rhombohedral Mn5Se2S3 (R3m, #160) was studied in hybrid DFT (HSE06), where its volume of the conventional unit cell (hexagonal axes) equals 706.8 Å³ and its number of formula units Z equals 3.

KSbO3 (R-3) was studied in PET-OMAD-S (machine-learned potential), where its unit cell volume (hexagonal axes, 30 atoms) equals 464.2 Å³ and its volume per atom equals 15.47 Å³.

hexagonal LaAuAl (P-62m, #189) was studied in DFT-PBEsol, where its volume of the unit cell equals 202.6 Å³ and its number of formula units Z equals 3.

Hf3Nb3Ru4Ir2 (P4/mmm) was studied in HSEsol, where its unit cell volume equals 192.2 Å³ and its number of atoms in the cell equals 12.

Within DFT (r2SCAN), Bi (P63/mmc) is found to have a unit-cell volume of 180.0 Å³ and a number of atoms in the cell of 4.

Within DFT (r2SCAN), orthorhombic KTi2SbO6 (Pmm2, #25) is found to have a volume of the conventional unit cell (10 atoms) of 132.2 Å³ and a volume per atom of 13.22 Å³.

Within DFT-PBE, NpOsPd (P3m1) is found to have a volume of the unit cell (Z = 4) of 219.7 Å³.

Ca2SiTe4 (Cmmm) was studied in PET-OMat-S (machine-learned potential), where its unit cell volume (14 atoms) equals 484.6 Å³ and its volume per atom equals 34.62 Å³.

Within DFT-PBE, orthorhombic Sm6Co2Sn (Immm, #71) is found to have a volume of the conventional unit cell (36 atoms) of 964.8 Å³.

TaWMo2Se8 (Pmm2) was studied in GFN1-xTB (tight binding), where its volume of the unit cell equals 228.8 Å³ and its number of formula units Z equals 1.

layered LiCrO2 was studied in DFT-PBEsol (remark: not the ground state), where its conventional cell volume (hexagonal axes) equals 104.2 Å³ and its number of formula units Z equals 3.

CdCl2-type CdBr2 (R-3m) was studied in PET-OMAD-S+D3(BJ) (machine-learned potential), where its unit cell volume (hexagonal axes) equals 241.4 Å³ and its number of atoms in the cell equals 9.

Zn2MgWO6 (P21/c) was studied in SevenNet-l3i5 (machine-learned potential), where its conventional cell volume (Z = 2) equals 217.2 Å³.

tetragonal Fe4Pt5Ni7 (P-4m2, #115) was studied in MACE-MPA-0 (machine-learned potential), where its cell volume (Z = 1) equals 206.0 Å³ and its volume per atom equals 12.87 Å³.

Within DFT-PBEsol, monoclinic NbWGe2Si2 (C2/m, #12) is found to have a unit cell volume of 175.7 Å³ and a number of atoms in the cell of 12.

trigonal BeZn2S2Se (P3m1, #156) was studied in DFT-PBEsol, where its volume of the unit cell equals 111.0 Å³ and its number of formula units Z equals 1.

Within DFT (r2SCAN), quaternary Heusler MnFeCoGe is found to have a conventional cell volume (16 atoms) of 194.1 Å³ and a volume per atom of 12.13 Å³.

Within hybrid DFT (HSE06), orthorhombic Ga5Al4SbAs6P2 (Imm2, #44) is found to have a cell volume of 826.9 Å³ and a number of formula units Z of 2.

Within r2SCAN+rVV10, tetragonal Bi2ZrO5 (P4_2/n, #86) is found to have a conventional cell volume of 996.5 Å³, a number of formula units Z of 8 and a volume per atom of 15.57 Å³.

orthorhombic MgBi2O5 (Cmcm, #63) was studied in PW91, where its volume of the conventional unit cell equals 531.9 Å³, its number of formula units Z equals 4 and its volume per atom equals 16.62 Å³.

hexagonal La4N2O3 (P-6m2, #187) was studied in DFT-PBE, where its unit-cell volume equals 164.8 Å³ and its number of formula units Z equals 1.

orthorhombic PtAg5 (Cmmm, #65) was studied in hybrid DFT (HSE06), where its cell volume V (12 atoms) equals 205.6 Å³.

orthorhombic BaAu2P4 (Fddd, #70) was studied in PET-OMAD-S (machine-learned potential), where its volume of the unit cell equals 1235 Å³ and its number of formula units Z equals 8.

monoclinic Cu4ScInAl2S4Se4 (C2, #5) was studied in DFT-PBEsol, where its cell volume (Z = 2) equals 668.5 Å³.